Ga₃PtY₃ [C2/m, monoclinic]; r2SCAN; 4p orbital population per Ga atom (occupied states) 2.4; DOS-weighted average of E − E_F over occupied Ga 4p states -2.10 eV